First-principles data

Q: What does PBEsol0 give for Mg5ZnO6 (P-4m2, No. 115)?
A: The conventional cell volume (Z = 1) is 170.3 Å³ and the volume per atom is 14.19 Å³.

Q: What does r²SCAN give for IrCoNi2Al4 (I4mm, No. 107)?
A: The volume of the conventional unit cell is 194.4 Å³ and the number of formula units Z is 2.